r2SCAN with HSE06 band edges run on BaTi4O9 (barium titanium oxide) [#59], oxygen self-interstitial (O_i) (remark: further charges may be stable) finished: trap level Et − Ev (0/2-) = 2.30 eV, trap depth Ec − Et (0/2-) = 2.14 eV
PBE0 run on α-Al2O3, fluorine–fluorine defect pair (FO–FO) finished: trap level Et − Ev (2+/0) = 6.99 eV, trap level Et − Ev (0/2-) = 8.12 eV